DFT results

rhombohedral ZnSc8Hf7N16 (space group R-3m, rhombohedral) by DFT (r2SCAN) => lowest of the three principal plasma energies 4.65 eV, median-to-maximum ratio of the plasma frequencies along the three principal axes 1, fraction of incident solar radiation absorbed by a flat surface 37 %, daylight transmittance at a film thickness of 10 nm 93 %, plasmonic figure of merit −ε′/ε″ at 633 nm 2.67, power reflection coefficient at 633 nm 73 %
trigonal Hf24N23 (space group P31m, trigonal), wavelength: 633, thickness: 10 by DFT (r2SCAN) => lowest of the three principal plasma energies 3.12 eV, median-to-maximum ratio of the plasma frequencies along the three principal axes 1, power reflection coefficient at 633 nm 74 %, plasmonic figure of merit −ε′/ε″ at 633 nm 1.20, CIELAB L* 87, a* (redness/greenness) -1
tetragonal LiMg4HgSi (space group P4/mmm, tetragonal), wavelength: 200, thickness: 10 by DFT (r2SCAN) => lowest of the three principal plasma energies 3.17 eV, median-to-maximum ratio of the plasma frequencies along the three principal axes 1, power reflection coefficient at 200 nm 71 %, plasmonic figure of merit −ε′/ε″ at 200 nm 2.22, CIELAB L* 78, a* (redness/greenness) 4
tetragonal La4Se4I (space group I4/m, tetragonal) by r²SCAN+rVV10 => lowest of the three principal plasma energies 2.77 eV, median-to-maximum ratio of the plasma frequencies along the three principal axes 0.61, fraction of incident solar radiation absorbed by a flat surface 63 %, daylight transmittance at a film thickness of 200 nm 3 %, plasmonic figure of merit −ε′/ε″ at 555 nm 0.00, power reflection coefficient at 555 nm 16 %
orthorhombic Sr2NdO3 (space group Immm, orthorhombic) by r²SCAN+rVV10 => lowest of the three principal plasma energies 4.13 eV, median-to-maximum ratio of the plasma frequencies along the three principal axes 0.98, fraction of incident solar radiation absorbed by a flat surface 39 %, daylight transmittance at a film thickness of 10 nm 92 %, plasmonic figure of merit −ε′/ε″ at 633 nm 1.72, power reflection coefficient at 633 nm 64 %
tetragonal Cu2In9N8 (space group I-4m2, tetragonal) by DFT (r2SCAN) => lowest of the three principal plasma energies 0.71 eV, median-to-maximum ratio of the plasma frequencies along the three principal axes 1, fraction of incident solar radiation absorbed by a flat surface 70 %, daylight transmittance at a film thickness of 200 nm 0.00 %, plasmonic figure of merit −ε′/ε″ at 555 nm 0.00, power reflection coefficient at 555 nm 29 %
monoclinic Hg2TeF5 (space group C2, monoclinic), wavelength: 326, thickness: 10 by DFT (r2SCAN) => lowest of the three principal plasma energies 0.02 eV, median-to-maximum ratio of the plasma frequencies along the three principal axes 0.99, spectral width of the transparent region above the lowest plasmon frequency 1.53 eV, power reflection coefficient at 326 nm 17 %, plasmonic figure of merit −ε′/ε″ at 326 nm 0.00, CIELAB L* 40
In3Se4 (space group R-3m), wavelength: 633, thickness: 10 by DFT (r2SCAN) => lowest of the three principal plasma energies 1.32 eV, median-to-maximum ratio of the plasma frequencies along the three principal axes 1, power reflection coefficient at 633 nm 28 %, plasmonic figure of merit −ε′/ε″ at 633 nm 0.00, CIELAB L* 63, a* (redness/greenness) -4